DFT results

Crystal  Space group  Method  Remark  Result
monoclinic Hg1 Se3 Sr2  Cc, No. 9  r²SCAN+rVV10  -  total spin moment 0.00 μB/formula unit
orthorhombic Ag2 Rb2 Si1 Te4  Ibam, No. 72  r²SCAN+rVV10  -  magnetic moment 0.00 μB per formula unit
trigonal Bi1 Ir1 La1 O6  P-31c, No. 163  PBEsol+SOC  -  magnetic moment per formula unit 0.05 μB
orthorhombic Al4 Cu2 Sc5  Pbam, No. 55  r2SCAN  -  total spin moment 0.00 μB/formula unit
rhombohedral Bi2 S2 Se1  R-3m, No. 166  rev-vdW-DF2  -  magnetic moment per formula unit 0.00 μB
rhombohedral Na1 Se4 V1 Zr2  R-3m, No. 166  r²SCAN+rVV10  -  net moment 0.00 μB/formula unit
NaBa2Sr2SiS4  P-42m  r2SCAN  -  magnetic moment 0.00 μB/formula unit
triclinic Ba2 Sc2 Se5  P-1, No. 2  r2SCAN  -  net moment per formula unit 0.00 μB
MnZr15O32  P1  r2SCAN  the magnetic order is undecided  total spin moment per formula unit 3.00 μB
orthorhombic Cl3 I3 Ti2  Amm2, No. 38  r2SCAN  -  total magnetic moment 0.14 μB per formula unit
monoclinic Cr1 F4 Sr1  C2/c, No. 15  r²SCAN+U  -  magnetic moment 4.00 μB per formula unit
CsSi3BP4  Pbcm  vdW-DF-cx  -  magnetic moment 0.00 μB per formula unit
cubic Co6 Y12 Zn1  Im-3, No. 204  r2SCAN  -  magnetic moment 0.97 μB per formula unit
9R-BaMnO3  R-3m, No. 166  LDA+U  not the ground state  net magnetic moment 3.0 μB/formula unit
cubic F3 Y1  Pm-3m, No. 221  r2SCAN  -  magnetic moment 0.00 μB per formula unit
wurtzite GaN  P63mc  HSE06  -  net moment 0.00 μB/formula unit
monoclinic As1 Mn1 O4  P21/c, No. 14  r²SCAN+U  -  net moment per formula unit 4.00 μB
CsGe4BSe10  I-4  r²SCAN+rVV10  -  total spin moment 0.00 μB/formula unit
cubic Ga4 Ge9 P10 Te3  Pm-3, No. 200  r²SCAN+rVV10  -  total spin moment per formula unit 0.00 μB
BaGdSi4N7  P63mc  r2SCAN  -  magnetic moment 7.00 μB per formula unit
Cr3Si-type V3Ge  -  r2SCAN  the magnetic order is undecided  total spin moment 0.49 μB per formula unit
orthorhombic F2 O1 Pt1  Cmc21, No. 36  r²SCAN+D4  -  total spin moment 0.00 μB/formula unit
AgAlO2  Pna21  HSE06  -  magnetic moment 0.00 μB per formula unit
cubic Ba2 Mn1 O6 Ta1  Fm-3m, No. 225  r2SCAN  not the ground state  total magnetic moment per formula unit 4.0 μB
orthorhombic As1 Co6 Mn5  Cmmm, No. 65  r2SCAN  -  magnetic moment per formula unit 22.00 μB
cubic As2 Sn1  Pa-3, No. 205  r²SCAN+rVV10  -  net magnetic moment 0.00 μB/formula unit
rock-salt USb  -  r2SCAN  another spin order may be lower  magnetic moment 2.91 μB/formula unit
tetragonal Al4 As5 In1  I-4, No. 82  r²SCAN+rVV10  -  total magnetic moment per formula unit 0.00 μB
NaCl-type GdN  -  PBEsol  -  net magnetic moment 7.00 μB/formula unit
CrRh  P63/mmc  r2SCAN  -  net moment 0.00 μB/formula unit
hexagonal Fe1 O3 V1  P63/mmc, No. 194  r²SCAN+rVV10  -  net magnetic moment 3.28 μB per formula unit
orthorhombic Co3 Cu1 Zr8  C222, No. 21  PBE  -  total magnetic moment 0.00 μB per formula unit